## Ta₃NiPt (Fmm2)
EAM (force field) results
unit cell volume: 321.8 Å³
number of formula units Z: 4